DFT results

Formula, Symmetry, Case, Method, Remark, Result
Mn8 O29 Sr16, "P1, No. 1", -, r2SCAN+U, -, elastic constant (C24) 4.5 GPa; elastic constant (C25) 0.8 GPa; elastic constant (C26) -6.5 GPa; elastic constant (C34) 4.0 GPa; elastic constant (C35) 1.6 GPa; elastic constant (C36) -1.8 GPa
amorphous germanium-oxygen (33.3 at.% Ge and 66.7 at.% O), -, "F_{O} center, mean of the individual site values", DFT-HSE06, this method missed its lab check; a learned potential made the glass; only 3 of 6 sites gave a value, vertical level above valence band (charge -1 to 0) 1.77 eV; vertical level below conduction band (charge -1 to 0) 3.47 eV
Ta1 U2, "P6/mmm, No. 191", -, DFT-r2SCAN, -, volume 19 Å³/atom
Cr1 Hf1 Li1 S4, "Imma, No. 74", -, DFT-r2SCAN, -, energy above hull 3 meV/atom; cohesive energy 4.83 eV/atom; density 4.43 g/cm³; formation energy with spin-orbit coupling -1.511 eV/atom
Al1 Rh2 Ta1, "P4/mmm, No. 123", -, r2SCAN+rVV10, -, density of states within about 0.2 eV of the Fermi level 0.474 states/eV per atom; mean Fermi velocity 6.240 10⁵ m/s
wurtzite-stannite Ag2ZnGeS4, -, -, DFT-r2SCAN, -, rms displacement along one axis at 298 K (Ag) 0.169 Å; rms displacement along one axis at 298 K (Zn) 0.123 Å; rms displacement along one axis at 298 K (Ge) 0.098 Å; rms displacement along one axis at 298 K (S) 0.114 Å
A15 Nb3Ge, -, -, DFT-r2SCAN, the magnetic order is undecided, largest atomic moment 0.09 μB; magnetisation 0.09 T; size of the spin polarisation at Fermi level 9 %; lead of parallel spins over the best other order 1 meV per magnetic atom
alpha-Fe2O3, R-3c, -, "r2SCAN+U with independent particles and r2SCAN+U's gap, at 589 nm", -, "birefringence at 589 nm, if that lies below the direct gap 0.255; refractive index at 589 nm, if that lies below the direct gap 2.87"
Fe7 N2 Sn1, "P4/mmm, No. 123", -, DFT-r2SCAN, -, states at the Fermi level 0.46 per eV per atom
Cu2ZnSnSeS3, P1, "(11-1) surface, ending in Se over CuZn, from the bulk band edges", DFT-r2SCAN, -, surface electron affinity 5.2 eV
HfTiCN, R3m, -, r2SCAN+rVV10, -, bulk modulus 268 GPa
Al2 La1 Ru2, "I4/mmm, No. 139", using the LaRu2Ga2 cell parameters, DFT-r2SCAN, -, "density of states within about 0.2 eV of the Fermi level 0.529 states/eV per atom; Drude plasma energy (mean over directions) 3.829 eV; Drude plasma energy (in the basal plane) 3.264 eV; Drude plasma energy (along c) 4.761 eV; resistivity times mean free path, ρλ (mean over directions) 15.56 10⁻¹⁶ Ω m²; resistivity times mean free path, ρλ (in the basal plane) 21.93 10⁻¹⁶ Ω m²"
Cu3 Se2 Te2 V1, "Cmm2, No. 35", -, DFT-r2SCAN, signs depend on the cell's orientation, second-harmonic coefficient (d31) 25.1 pm/V; second-harmonic coefficient (d33) -17.4 pm/V; second-harmonic coefficient (d32) -3.60 pm/V
N2 Nb3, "R-3c, No. 167", -, DFT-r2SCAN, -, density 8.19 g/cm³; energy above competing phases 33 meV/atom; cohesive energy 6.89 eV/atom; states at Fermi level 0.51 per eV per atom
amorphous hafnium lanthanum strontium oxynitride (Hf0.59La0.32Sr0.09O1.065N0.457), -, -, r2SCAN+rVV10, a learned potential made the glass, density 7.87 g/cm³
As1 Hf2, "P4/nmm, No. 129", -, TPSS, doubtful, reflectance at 589 nm 50.48 %; extinction coefficient at 589 nm 2.849
Ag2 Cl5 Rb3, "Immm, No. 71", -, r2SCAN+rVV10, -, electron mass (along b) 0.45 m_e; electron mass (along a) 0.46 m_e; electron mass (along c) 0.60 m_e
Fe1 O6 Pb2 Ta1, "P4/mmm, No. 123", (110) in-plane biaxial strain of -1.2%, PBEsol+DMFT, not the ground state, largest lasting moment of a d shell in the paramagnet 4.645 μB; largest instantaneous moment of a d shell 4.677 μB
Dy3NiGaSe7, P63, at 600 K, DFT-r2SCAN, -, lattice thermal conductivity (a) 0.52 W/(m K); lattice thermal conductivity (b) 0.52 W/(m K); lattice thermal conductivity (c) 0.75 W/(m K)
fcc Cu (111)/delafossite CuCrO2 (1-102), -, -, r2SCAN+rVV10 with HSE06 band edges, this method failed a lab check: a barrier's change between two metals on one substrate, electron barrier 1.73 eV; hole barrier 1.53 eV
Mg2InGa6, Immm, -, DFT-r2SCAN, -, elastic constant (C44) 40.7 GPa; elastic constant (C55) 12.9 GPa; elastic constant (C66) 20.7 GPa
Er1 Ru1 Si1, "Pnma, No. 62", 99Ru Mössbauer resonance, DFT-r2SCAN, -, isomer shift against Ru metal (Ru) -0.22 mm/s; quadrupole coupling (Ru) 0.49 mm/s; field gradient Vzz (Ru) 6.28 ×10²¹ V/m²; field gradient's asymmetry (Ru) 0.24
Ag1 Ga15 Se40, "P1, No. 1", -, r2SCAN+rVV10, -, formation energy -0.4 eV/atom
Sm3 Zn11, "Immm, No. 71", -, DFT-r2SCAN, "metallic, and in good metals electrons carry most of the heat", bulk over shear modulus 1.93; longitudinal sound speed 4.23 km/s; transverse sound speed 2.34 km/s; mean sound speed 2.61 km/s; Debye temperature 297 K; minimum lattice thermal conductivity 0.72 W/(m K)